First-principles data

AgAu2Te4 [I41/a] | r2SCAN+rVV10 | unscreened plasma energy of free electrons 2.07 eV | least unscreened plasma energy over polarisations 1.13 eV | lowest plasmon 14.58 eV | sunlight absorbed by an opaque piece 48 % | daylight through a 10 nm film 23 % | width of hyperbolic range 0.00 eV
Cr2GeC MAX phase [P63/mmc] | r2SCAN | unscreened plasma energy of free electrons 3.45 eV | least unscreened plasma energy over polarisations 3.02 eV | sunlight absorbed by an opaque piece 47 % | daylight through a 10 nm film 24 % | mean interband ε2 from 800 to 2500 nm 28
Zn₅Au₃Ag [P6₃/mcm, no. 193] | r2SCAN | unscreened plasma energy of free electrons 6.39 eV | lowest plasmon 11.12 eV | plasmonic quality −ε1/ε2 at 633 nm 1.4 | sunlight absorbed by an opaque piece 19 % | daylight through a 10 nm film 20 % | width of hyperbolic range 0.00 eV
Sc4CuZnAl2 [R-3m] | r2SCAN | unscreened plasma energy of free electrons 3.25 eV | lowest plasmon 13.76 eV | plasmonic quality −ε1/ε2 at 633 nm 0.04 | sunlight absorbed by an opaque piece 47 % | daylight through a 10 nm film 26 % | width of hyperbolic range 0.00 eV
SnAu₂Y [P6₃/mmc, no. 194] | r2SCAN | unscreened plasma energy of free electrons 4.62 eV | least unscreened plasma energy over polarisations 3.52 eV | lowest plasmon 12.25 eV | sunlight absorbed by an opaque piece 41 % | daylight through a 10 nm film 25 % | width of hyperbolic range 0.00 eV
ZnCuBa₄ [P4/mmm, no. 123] | r2SCAN+rVV10 | unscreened plasma energy of free electrons 2.90 eV | least unscreened plasma energy over polarisations 2.04 eV | lowest plasmon 7.73 eV | plasmonic quality −ε1/ε2 at 633 nm 0.48 | sunlight absorbed by an opaque piece 46 % | daylight through a 10 nm film 46 %
Co₅Zr₄Hf [P4/mmm, no. 123] | r2SCAN | unscreened plasma energy of free electrons 4.69 eV | least unscreened plasma energy over polarisations 4.23 eV | lowest plasmon 15.43 eV | sunlight absorbed by an opaque piece 49 % | daylight through a 10 nm film 26 % | width of hyperbolic range 0.00 eV
Sn₂Ru₂BaB [P4/mmm, no. 123] | r2SCAN | unscreened plasma energy of free electrons 3.23 eV | least unscreened plasma energy over polarisations 3.00 eV | lowest plasmon 5.24 eV | sunlight absorbed by an opaque piece 53 % | daylight through a 10 nm film 34 % | width of hyperbolic range 0.00 eV
Ir₂Ni₄Sr₃As₆ [Immm, no. 71] | r2SCAN | unscreened plasma energy of free electrons 3.47 eV | least unscreened plasma energy over polarisations 2.77 eV | lowest plasmon 15.46 eV | plasmonic quality −ε1/ε2 at 633 nm 0.06 | sunlight absorbed by an opaque piece 48 % | daylight through a 10 nm film 39 %
GaIn₅Mg₈ [I-4, no. 82] | r2SCAN | unscreened plasma energy of free electrons 4.59 eV | least unscreened plasma energy over polarisations 4.42 eV | lowest plasmon 11.47 eV | plasmonic quality −ε1/ε2 at 633 nm 1.5 | sunlight absorbed by an opaque piece 16 % | daylight through a 10 nm film 17 %
Cu₈Ge [I4/mmm, no. 139] | r2SCAN | unscreened plasma energy of free electrons 7.22 eV | least unscreened plasma energy over polarisations 6.99 eV | lowest plasmon 12.36 eV | plasmonic quality −ε1/ε2 at 633 nm 1.9 | sunlight absorbed by an opaque piece 21 % | daylight through a 10 nm film 40 %
La6Co2In [C2/m] | r2SCAN | unscreened plasma energy of free electrons 2.72 eV | least unscreened plasma energy over polarisations 2.38 eV | lowest plasmon 11.49 eV | plasmonic quality −ε1/ε2 at 633 nm 0.12 | sunlight absorbed by an opaque piece 38 % | daylight through a 10 nm film 20 %
MgY₂Se [R-3m, no. 166] | r2SCAN+rVV10 | unscreened plasma energy of free electrons 3.25 eV | lowest plasmon 12.70 eV | sunlight absorbed by an opaque piece 49 % | daylight through a 10 nm film 32 % | width of hyperbolic range 0.00 eV | mean interband ε2 from 800 to 2500 nm 23
LaMg9Ag3 [C2/m] | r2SCAN | unscreened plasma energy of free electrons 3.98 eV | least unscreened plasma energy over polarisations 3.63 eV | lowest plasmon 10.05 eV | plasmonic quality −ε1/ε2 at 633 nm 0.90 | sunlight absorbed by an opaque piece 27 % | daylight through a 10 nm film 27 %
RhTiHf [P4/mmm, no. 123] | r2SCAN | unscreened plasma energy of free electrons 3.81 eV | least unscreened plasma energy over polarisations 3.26 eV | lowest plasmon 9.90 eV | sunlight absorbed by an opaque piece 41 % | daylight through a 10 nm film 17 % | width of hyperbolic range 0.00 eV
Ag₂CuPd₂ [C2/c, no. 15] | r2SCAN | unscreened plasma energy of free electrons 5.57 eV | least unscreened plasma energy over polarisations 5.39 eV | plasmonic quality −ε1/ε2 at 633 nm 0.34 | sunlight absorbed by an opaque piece 36 % | daylight through a 10 nm film 27 % | width of hyperbolic range 0.00 eV